DFT results

Be2Si2As3P (C2); HSE06 + spin-orbit coupling; Seebeck coefficient along the maximum-conductivity direction at zero doping and T = 900 K: -11 uV/K; undoped Seebeck coefficient along the second-best conducting direction at 900 K: 47 uV/K; zero-doping Seebeck coefficient at 900 K in the third most conductive principal direction: -85 uV/K
D022 TaGa3; r2SCAN + spin-orbit coupling (remark: The undoped crystal's own electrons and holes change the coefficient by 10 μV/K or more up to 10²¹ per cm³ at 300 K, up to 10²¹ at 600 K and up to 10²¹ at 900 K, and the second set's often at heavier doping and lower temperature too. Those values, of which some even have their sign reversed, hang on the overlap, and on giving electrons and holes the same relaxation time. HSE06 gives these bands no gap); Seebeck coefficient α at room temperature without doping: -16 uV/K; Seebeck coefficient α at 600 K without doping: -24 uV/K; Seebeck coefficient α at 900 K without doping: -30 uV/K
wurtzite-stannite Cu2HgSiSe4; r2SCAN + spin-orbit coupling (remark: The undoped crystal's own electrons and holes change the coefficient by 10 μV/K or more up to 10¹⁹ per cm³ at 600 K and up to 10²⁰ at 900 K, and the second set's often at heavier doping and lower temperature too. Those values, of which some even have their sign reversed, hang on the gap, and on giving electrons and holes the same relaxation time. r2SCAN usually makes a gap too narrow. HSE06 gives these bands a gap of 1.01 eV); Seebeck coefficient α at room temperature without doping: -391 uV/K; Seebeck coefficient α at 600 K without doping: -205 uV/K; Seebeck coefficient α at 900 K without doping: -148 uV/K
chalcopyrite zinc silicon diarsenide; r2SCAN + spin-orbit coupling; Seebeck coefficient α at 900 K without doping: -130 uV/K
Li3SmBi2 (P-3m1); r2SCAN + spin-orbit coupling (remark: The undoped crystal's own electrons and holes change the coefficient by 10 μV/K or more up to 10²⁰ per cm³ at 300 K, up to 10²⁰ at 600 K and up to 10²⁰ at 900 K, and the second set's often at heavier doping and lower temperature too. Those values, of which some even have their sign reversed, hang on the overlap, and on giving electrons and holes the same relaxation time. r2SCAN can close a real gap. In the DFT code and without spin-orbit coupling, HSE06 gives these bands no gap); intrinsic a-axis thermopower at room temperature: -22 uV/K; intrinsic a-axis thermopower at 600 K: -38 uV/K; intrinsic a-axis thermopower at 900 K: -44 uV/K; Seebeck coefficient Sc of the undoped material at room temperature: 3 uV/K; Seebeck coefficient Sc of the undoped material at 600 K: 12 uV/K; Seebeck coefficient Sc of the undoped material at 900 K: 27 uV/K
Pb6Se5 (C2/m); r2SCAN + spin-orbit coupling (remark: The undoped crystal's own electrons and holes change the coefficient by 10 μV/K or more up to 10²⁰ per cm³ at 300 K, up to 10²¹ at 600 K and up to 10²¹ at 900 K, and the second set's often at heavier doping and lower temperature too. Those values, of which some even have their sign reversed, hang on the overlap, and on giving electrons and holes the same relaxation time. r2SCAN can close a real gap. HSE06 gives these bands no gap); Seebeck coefficient along the maximum-conductivity direction at zero doping and T = 300 K: 40 uV/K; Seebeck coefficient along the maximum-conductivity direction at zero doping and T = 600 K: 68 uV/K; Seebeck coefficient along the maximum-conductivity direction at zero doping and T = 900 K: 76 uV/K; undoped Seebeck coefficient along the second-best conducting direction at room temperature: -42 uV/K; undoped Seebeck coefficient along the second-best conducting direction at 600 K: -59 uV/K; undoped Seebeck coefficient along the second-best conducting direction at 900 K: -61 uV/K
Ba3Sr3As4P2 (P-62m); r2SCAN + spin-orbit coupling (remark: The undoped crystal's own electrons and holes change the coefficient by 10 μV/K or more up to 10¹⁸ per cm³ at 600 K and up to 10¹⁹ at 900 K, and the second set's often at heavier doping and lower temperature too. Those values, of which some even have their sign reversed, hang on the gap, and on giving electrons and holes the same relaxation time. r2SCAN usually makes a gap too narrow. HSE06 gives these bands a gap of 0.87 eV); Seebeck coefficient α at room temperature without doping: -433 uV/K; Seebeck coefficient α at 600 K without doping: -290 uV/K; Seebeck coefficient α at 900 K without doping: -271 uV/K
MgSb2Se4 (C2/m); r2SCAN + spin-orbit coupling (remark: The undoped crystal's own electrons and holes change the coefficient by 10 μV/K or more up to 10¹⁸ per cm³ at 900 K, and the second set's often at heavier doping and lower temperature too. Those values hang on the gap, and on giving electrons and holes the same relaxation time. r2SCAN usually makes a gap too narrow. HSE06 gives these bands a gap of 1.21 eV); Seebeck coefficient α at 600 K without doping: -335 uV/K; Seebeck coefficient α at 900 K without doping: -236 uV/K
HfZr2Pd4Sb4 (I-42m); HSE06 + spin-orbit coupling; Seebeck coefficient α at 600 K without doping: -128 uV/K; Seebeck coefficient α at 900 K without doping: -81 uV/K
Cu2SiSe3 (Cmc2_1); HSE06 + spin-orbit coupling; intrinsic a-axis thermopower at 900 K: -465 uV/K; undoped b-axis Seebeck coefficient at 900 K: -213 uV/K; Seebeck coefficient Sc of the undoped material at 900 K: -404 uV/K
AlSnSe (R-3m); r2SCAN + spin-orbit coupling (remark: The undoped crystal's own electrons and holes change the coefficient by 10 μV/K or more up to 10²⁰ per cm³ at 300 K, up to 10²⁰ at 600 K and up to 10²¹ at 900 K, and the second set's often at heavier doping and lower temperature too. Those values, of which some even have their sign reversed, hang on the overlap, and on giving electrons and holes the same relaxation time. r2SCAN can close a real gap. HSE06 gives these bands no gap); intrinsic a-axis thermopower at 600 K: -18 uV/K; intrinsic a-axis thermopower at 900 K: -32 uV/K; Seebeck coefficient Sc of the undoped material at room temperature: -27 uV/K; Seebeck coefficient Sc of the undoped material at 600 K: -68 uV/K; Seebeck coefficient Sc of the undoped material at 900 K: -102 uV/K
NdAgPb (P63mc); r2SCAN + spin-orbit coupling (remark: The undoped crystal's own electrons and holes change the coefficient by 10 μV/K or more up to 10²⁰ per cm³ at 300 K, up to 10²⁰ at 600 K and up to 10²⁰ at 900 K, and the second set's often at heavier doping and lower temperature too. Those values, of which some even have their sign reversed, hang on the overlap, and on giving electrons and holes the same relaxation time. r2SCAN can close a real gap. In the DFT code and without spin-orbit coupling, HSE06 gives these bands no gap); intrinsic a-axis thermopower at room temperature: -17 uV/K; intrinsic a-axis thermopower at 600 K: -23 uV/K; intrinsic a-axis thermopower at 900 K: -23 uV/K; Seebeck coefficient Sc of the undoped material at room temperature: -46 uV/K; Seebeck coefficient Sc of the undoped material at 600 K: -73 uV/K; Seebeck coefficient Sc of the undoped material at 900 K: -74 uV/K
2H-elemental silicon; r2SCAN + spin-orbit coupling (remark: The undoped crystal's own electrons and holes change the coefficient by 10 μV/K or more up to 10¹⁸ per cm³ at 600 K and up to 10¹⁹ at 900 K, and the second set's often at heavier doping and lower temperature too. Those values, of which some even have their sign reversed, hang on the gap, and on giving electrons and holes the same relaxation time. r2SCAN usually makes a gap too narrow. HSE06 gives these bands a gap of 0.95 eV); intrinsic a-axis thermopower at room temperature: -405 uV/K; intrinsic a-axis thermopower at 600 K: -255 uV/K; intrinsic a-axis thermopower at 900 K: -208 uV/K; Seebeck coefficient Sc of the undoped material at room temperature: 368 uV/K; Seebeck coefficient Sc of the undoped material at 600 K: 214 uV/K; Seebeck coefficient Sc of the undoped material at 900 K: 143 uV/K
Cu2ZnSnTe3Se (Cm); HSE06 + spin-orbit coupling; Seebeck coefficient along the maximum-conductivity direction at zero doping and T = 300 K: -57 uV/K; Seebeck coefficient along the maximum-conductivity direction at zero doping and T = 600 K: -68 uV/K; Seebeck coefficient along the maximum-conductivity direction at zero doping and T = 900 K: -65 uV/K; undoped Seebeck coefficient along the second-best conducting direction at room temperature: -85 uV/K; undoped Seebeck coefficient along the second-best conducting direction at 600 K: -54 uV/K; undoped Seebeck coefficient along the second-best conducting direction at 900 K: -30 uV/K
PtSnSe (Pca2_1); r2SCAN + spin-orbit coupling (remark: The undoped crystal's own electrons and holes change the coefficient by 10 μV/K or more up to 10¹⁹ per cm³ at 600 K and up to 10²⁰ at 900 K, and the second set's often at heavier doping and lower temperature too. Those values, of which some even have their sign reversed, hang on the gap, and on giving electrons and holes the same relaxation time. r2SCAN usually makes a gap too narrow. HSE06 gives these bands a gap of 0.67 eV); intrinsic a-axis thermopower at room temperature: -381 uV/K; intrinsic a-axis thermopower at 600 K: -234 uV/K; intrinsic a-axis thermopower at 900 K: -161 uV/K; undoped b-axis Seebeck coefficient at 600 K: 62 uV/K; undoped b-axis Seebeck coefficient at 900 K: 44 uV/K
MgPTe3 (C2/m); HSE06 + spin-orbit coupling; Seebeck coefficient along the maximum-conductivity direction at zero doping and T = 900 K: -287 uV/K; undoped Seebeck coefficient along the second-best conducting direction at 900 K: -330 uV/K; zero-doping Seebeck coefficient at 900 K in the third most conductive principal direction: -39 uV/K
Zn2Ge2AsP3 (C2); HSE06 + spin-orbit coupling; Seebeck coefficient α at 900 K without doping: -65 uV/K
beta-BaZn2As2 (I4/mmm); HSE06 + spin-orbit coupling; intrinsic a-axis thermopower at room temperature: -366 uV/K; intrinsic a-axis thermopower at 600 K: -248 uV/K; intrinsic a-axis thermopower at 900 K: -191 uV/K; Seebeck coefficient Sc of the undoped material at room temperature: 526 uV/K; Seebeck coefficient Sc of the undoped material at 600 K: 325 uV/K; Seebeck coefficient Sc of the undoped material at 900 K: 247 uV/K
CaCdSn (P-62m); r2SCAN + spin-orbit coupling (remark: The undoped crystal's own electrons and holes change the coefficient by 10 μV/K or more up to 10²⁰ per cm³ at 300 K, up to 10²⁰ at 600 K and up to 10²⁰ at 900 K, and the second set's often at heavier doping and lower temperature too. Those values, of which some even have their sign reversed, hang on the overlap, and on giving electrons and holes the same relaxation time. r2SCAN can close a real gap. HSE06 gives these bands no gap); intrinsic a-axis thermopower at room temperature: -87 uV/K; intrinsic a-axis thermopower at 600 K: -101 uV/K; intrinsic a-axis thermopower at 900 K: -97 uV/K; Seebeck coefficient Sc of the undoped material at room temperature: -22 uV/K; Seebeck coefficient Sc of the undoped material at 600 K: -26 uV/K; Seebeck coefficient Sc of the undoped material at 900 K: -30 uV/K
Sc2S3 (discandium trisulfide) (P-1); r2SCAN + spin-orbit coupling; Seebeck coefficient α at 900 K without doping: 80 uV/K
litharge (plumbous oxide); HSE06 + spin-orbit coupling; intrinsic a-axis thermopower at 900 K: -773 uV/K; Seebeck coefficient Sc of the undoped material at 900 K: -342 uV/K
NiPd3S4 (P42/m); r2SCAN + spin-orbit coupling (remark: The undoped crystal's own electrons and holes change the coefficient by 10 μV/K or more up to 10¹⁸ per cm³ at 300 K, up to 10²⁰ at 600 K and up to 10²¹ at 900 K, and the second set's often at heavier doping and lower temperature too. Those values, of which some even have their sign reversed, hang on the gap, and on giving electrons and holes the same relaxation time. r2SCAN usually makes a gap too narrow. HSE06 gives these bands a gap of 1.06 eV); intrinsic a-axis thermopower at room temperature: -248 uV/K; intrinsic a-axis thermopower at 600 K: -228 uV/K; intrinsic a-axis thermopower at 900 K: -198 uV/K; Seebeck coefficient Sc of the undoped material at room temperature: 2 uV/K; Seebeck coefficient Sc of the undoped material at 600 K: -137 uV/K; Seebeck coefficient Sc of the undoped material at 900 K: -181 uV/K
NbO2 (niobium(IV) oxide) (P2_1/c); HSE06 + spin-orbit coupling; Seebeck coefficient along the maximum-conductivity direction at zero doping and T = 600 K: -942 uV/K; Seebeck coefficient along the maximum-conductivity direction at zero doping and T = 900 K: -663 uV/K; undoped Seebeck coefficient along the second-best conducting direction at 600 K: -849 uV/K; undoped Seebeck coefficient along the second-best conducting direction at 900 K: -631 uV/K; zero-doping Seebeck coefficient at 600 K in the third most conductive principal direction: -91 uV/K; zero-doping Seebeck coefficient at 900 K in the third most conductive principal direction: -138 uV/K
Cu2HgSnSe3S (Cm); r2SCAN + spin-orbit coupling (remark: The undoped crystal's own electrons and holes change the coefficient by 10 μV/K or more up to 10¹⁹ per cm³ at 300 K, up to 10²⁰ at 600 K and up to 10²⁰ at 900 K, and the second set's often at heavier doping and lower temperature too. Those values, of which some even have their sign reversed, hang on the gap, and on giving electrons and holes the same relaxation time. r2SCAN can close a real gap. HSE06 gives these bands a gap of 0.40 eV); zero-doping Seebeck coefficient at room temperature in the third most conductive principal direction: -69 uV/K; zero-doping Seebeck coefficient at 600 K in the third most conductive principal direction: -58 uV/K; zero-doping Seebeck coefficient at 900 K in the third most conductive principal direction: -67 uV/K
Cd5TeS4 (R3m); HSE06 + spin-orbit coupling; intrinsic a-axis thermopower at room temperature: -56 uV/K; intrinsic a-axis thermopower at 600 K: -39 uV/K; intrinsic a-axis thermopower at 900 K: -42 uV/K; Seebeck coefficient Sc of the undoped material at room temperature: -643 uV/K; Seebeck coefficient Sc of the undoped material at 600 K: -399 uV/K; Seebeck coefficient Sc of the undoped material at 900 K: -322 uV/K
marcasite-type RuAs2 (Pnnm); r2SCAN + spin-orbit coupling (remark: The undoped crystal's own electrons and holes change the coefficient by 10 μV/K or more up to 10¹⁸ per cm³ at 600 K and up to 10²⁰ at 900 K, and the second set's often at heavier doping and lower temperature too. Those values hang on the gap, and on giving electrons and holes the same relaxation time. r2SCAN usually makes a gap too narrow. HSE06 gives these bands a gap of 0.97 eV); Seebeck coefficient Sc of the undoped material at room temperature: 220 uV/K; Seebeck coefficient Sc of the undoped material at 600 K: -18 uV/K; Seebeck coefficient Sc of the undoped material at 900 K: -90 uV/K
Ba2PCl (R-3m); r2SCAN + spin-orbit coupling (remark: The undoped crystal's own electrons and holes change the coefficient by 10 μV/K or more up to 10¹⁸ per cm³ at 900 K, and the second set's often at heavier doping and lower temperature too. Those values hang on the gap, and on giving electrons and holes the same relaxation time. r2SCAN usually makes a gap too narrow. HSE06 gives these bands a gap of 1.81 eV); intrinsic a-axis thermopower at 900 K: -704 uV/K; Seebeck coefficient Sc of the undoped material at 900 K: -799 uV/K
DyNiBi (F-43m); DFT-HSE06; Seebeck coefficient α at room temperature without doping: 161 uV/K; Seebeck coefficient α at 600 K without doping: 69 uV/K; Seebeck coefficient α at 900 K without doping: 37 uV/K
SrRh2Ga2 (Fddd); r2SCAN + spin-orbit coupling (remark: The undoped crystal's own electrons and holes change the coefficient by 10 μV/K or more up to 10¹⁹ per cm³ at 300 K, up to 10²⁰ at 600 K and up to 10²¹ at 900 K, and the second set's often at heavier doping and lower temperature too. Those values, of which some even have their sign reversed, hang on the gap, and on giving electrons and holes the same relaxation time. HSE06 gives these bands a gap of 0.05 eV); Seebeck coefficient α at room temperature without doping: -77 uV/K; Seebeck coefficient α at 600 K without doping: -38 uV/K; Seebeck coefficient α at 900 K without doping: -30 uV/K
BaAg2SnTeS3 (P1); HSE06 + spin-orbit coupling; Seebeck coefficient α at 900 K without doping: 47 uV/K
Zr2TiNi4Sb4 (I-42m); r2SCAN + spin-orbit coupling (remark: The undoped crystal's own electrons and holes change the coefficient by 10 μV/K or more up to 10¹⁸ per cm³ at 600 K and up to 10¹⁹ at 900 K, and the second set's often at heavier doping and lower temperature too. Those values, of which some even have their sign reversed, hang on the gap, and on giving electrons and holes the same relaxation time. HSE06 gives these bands a gap of 0.69 eV); intrinsic a-axis thermopower at room temperature: 682 uV/K; intrinsic a-axis thermopower at 600 K: 232 uV/K; intrinsic a-axis thermopower at 900 K: 53 uV/K; Seebeck coefficient Sc of the undoped material at room temperature: -1230 uV/K; Seebeck coefficient Sc of the undoped material at 600 K: -615 uV/K; Seebeck coefficient Sc of the undoped material at 900 K: -366 uV/K
TaIrSi (Pnma); r2SCAN + spin-orbit coupling (remark: The undoped crystal's own electrons and holes change the coefficient by 10 μV/K or more up to 10²¹ per cm³ at 300 K, up to 10²¹ at 600 K and up to 10²¹ at 900 K, and the second set's often at heavier doping and lower temperature too. Those values, of which some even have their sign reversed, hang on the overlap, and on giving electrons and holes the same relaxation time. HSE06 gives these bands no gap); intrinsic a-axis thermopower at room temperature: 1 uV/K; intrinsic a-axis thermopower at 600 K: -1 uV/K; intrinsic a-axis thermopower at 900 K: -4 uV/K; undoped b-axis Seebeck coefficient at room temperature: -4 uV/K; undoped b-axis Seebeck coefficient at 600 K: -8 uV/K; undoped b-axis Seebeck coefficient at 900 K: -10 uV/K